Formula  Symmetry  Functional  Result
Mg4Hf  I4/mmm  r2SCAN  average partial charge on magnesium by Bader partitioning 0.46 e; average partial charge on hafnium by Bader partitioning -1.84 e
cubic lanthanum gallium selenide (La₄GaSe₃)  Pm-3m  r2SCAN+rVV10  average partial charge on lanthanum by Bader partitioning 1.51 e; average partial charge on gallium by Bader partitioning -1.59 e; average partial charge on selenium by Bader partitioning -1.48 e
Mg3In2S6  R3  r2SCAN+rVV10  average partial charge on magnesium by Bader partitioning 1.67 e; average partial charge on indium by Bader partitioning 1.36 e; average partial charge on sulfur by Bader partitioning -1.29 e
tetragonal Pd-Ag-Zn compound Pd₂AgZn₉  P4/mmm  r2SCAN  average partial charge on palladium by Bader partitioning -0.65 e; average partial charge on silver by Bader partitioning -0.37 e; average partial charge on zinc by Bader partitioning 0.19 e